First-principles data

* TaN(10-10) [P-62m] on cubic RbAu(110): r²SCAN+rVV10 shortest distance across 2.68 Å
* tetragonal NbRu(101) on orthorhombic GeS(100): r²SCAN+rVV10 shortest distance across 2.45 Å, interface dipole 0.28 eV